Simulation summary

## monoclinic Al1 N6 Sc5 in P2/m, no. 10
RPBE results
unit cell volume: 135.6 Å³
number of formula units Z: 1
volume per atom: 11.30 Å³

## SnPbSTe in R3m
PBEsol results
unit cell volume (hexagonal axes): 338.5 Å³
number of atoms in the cell: 12

## monoclinic Cl5 In3 Na2 in C2/m, no. 12
r2SCAN results
volume of the unit cell: 553.6 Å³
number of atoms in the cell: 20

## monoclinic Co2 Cu1 Se4 in C2/m, no. 12
r2SCAN results
unit-cell volume (14 atoms): 239.5 Å³
volume per atom: 17.11 Å³

## hexagonal Ge3 Ir2 Ti3 in P-62m, no. 189
PET-OMAD-S (machine-learned potential) results
conventional cell volume (Z = 1): 123.3 Å³
volume per atom: 15.42 Å³

## tetragonal Al1 Cu2 Mo1 in P4/mmm, no. 123
HSE06 results
volume of the unit cell: 53.59 Å³
number of formula units Z: 1

## orthorhombic B6 Rh3 Ti8 in Cmmm, no. 65
r2SCAN results
unit cell volume: 395.8 Å³
number of formula units Z: 2
volume per atom: 11.64 Å³

## trigonal In2 Si2 Ti1 V3 in P3m1, no. 156
PBEsol results
unit cell volume: 133.9 Å³
number of formula units Z: 1

## Sr11O9 in R-3m
r²SCAN+rVV10 results
cell volume V (hexagonal axes): 1185 Å³
number of formula units Z: 3

## orthorhombic In1 Ru6 V5 in Immm, no. 71
r2SCAN results
cell volume V: 334.3 Å³
number of formula units Z: 2

## Mn2FeIr2CoAl2 in P-4m2
r2SCAN results
remark: doubtful
unit cell volume: 105.3 Å³
number of atoms in the cell: 8

## hexagonal N10 Si2 V7 in P63/mmc, no. 194
r2SCAN results
unit cell volume (Z = 2): 345.4 Å³

## rhombohedral Bi1 P1 in R3m, no. 160
PBE results
unit cell volume (hexagonal axes): 158.8 Å³
number of formula units Z: 3
volume per atom: 26.47 Å³

## rhombohedral Ba1 Ca3 Sn8 in R32, no. 155
r²SCAN+rVV10+SOC results
unit cell volume (hexagonal axes): 1184 Å³
number of formula units Z: 3

## monoclinic Ba3 Na2 O8 Pd4 in Pm, no. 6
r2SCAN results
volume of the conventional unit cell (17 atoms): 292.7 Å³

## trigonal Pt1 S6 Sn2 in P-3m1, no. 164
vdW-DF3-opt1 results
unit-cell volume (9 atoms): 189.1 Å³
volume per atom: 21.01 Å³

## orthorhombic Al1 Ge1 in Pnnm, no. 58
r2SCAN results
volume of the unit cell: 171.2 Å³
number of formula units Z: 4

## N1 Ti1
PBEsol results
cell volume: 74.43 Å³
number of atoms in the cell: 8

## tetragonal Pb2 S1 Se1 in P4/nmm, no. 129
PBEsol results
unit cell volume: 216.8 Å³
number of atoms in the cell: 8

## PbO2 in I4/m
PBEsol results
volume of the unit cell: 426.1 Å³
number of atoms in the cell: 24
volume per atom: 17.76 Å³

## Ca6Cd2N in Fm-3m
HSE06 results
conventional cell volume (Z = 4): 1052 Å³

## orthorhombic Al1 Ga1 N1 P1 in Pmm2, no. 25
MACE-MPA-0 (machine-learned potential) results
conventional cell volume (Z = 1): 61.38 Å³
volume per atom: 15.34 Å³

## orthorhombic N4 Ti1 Zr3 in Cmmm, no. 65
PET-OMat-S (machine-learned potential) results
volume of the unit cell: 184.8 Å³
number of formula units Z: 2

## rhombohedral C5 Hf2 Nb2 W1 in R-3m, no. 166
r2SCAN results
unit cell volume (hexagonal axes): 344.4 Å³
number of atoms in the cell: 30